{"formula": "hexagonal BaAl(BO3)F2", "sg": "P-62c", "xc": "r2SCAN with HSE06 band edges", "remark": "only lower bounds", "p type limit above valence band [eV]": 2.20, "n type limit below conduction band [eV]": 1.90}
{"formula": "orthorhombic Sr2ZnO3", "sg": "Pnma", "xc": "r2SCAN with HSE06 band edges", "p type limit above valence band [eV]": 0.54, "n type limit below conduction band [eV]": 0.75}
{"formula": "triclinic InGa3O6", "sg": "P-1", "xc": "r2SCAN with HSE06 band edges", "p type limit above valence band [eV]": 0.97}
{"formula": "hexagonal MoSeS", "sg": "P-6m2", "xc": "r2SCAN+rVV10 with HSE06 band edges", "remark": "only lower bounds", "p type limit above valence band [eV]": -1.39, "n type limit below conduction band [eV]": -1.61}
{"formula": "ilmenite-type MgSnO3", "sg": "R-3", "xc": "r2SCAN with HSE06 band edges", "p type limit above valence band [eV]": 2.02, "n type limit below conduction band [eV]": 0.06}
{"formula": "CdZn2S3", "sg": "Cc", "xc": "r2SCAN with HSE06 band edges", "p type limit above valence band [eV]": -0.18, "n type limit below conduction band [eV]": -0.22}
{"formula": "monoclinic BaTi5O11", "sg": "P21/c", "xc": "r2SCAN with HSE06 band edges", "remark": "only lower bounds", "p type limit above valence band [eV]": 2.11, "n type limit below conduction band [eV]": -0.02}
{"formula": "rhombohedral CaSc2TiO6", "sg": "R3", "xc": "r2SCAN with HSE06 band edges", "remark": "only lower bounds", "p type limit above valence band [eV]": 2.04, "n type limit below conduction band [eV]": 0.78}
{"formula": "tetragonal BaGaAlTe4", "sg": "P4/nbm", "xc": "r2SCAN+rVV10 with HSE06 band edges", "p type limit above valence band [eV]": 0.11, "n type limit below conduction band [eV]": -0.38}